Simulation summary

- K$_2$TlAsBr$_6$ in R3: SevenNet-l3i5 (machine-learned potential) lowest zone-center optical phonon frequency (negative if imaginary) 28.69 cm^-1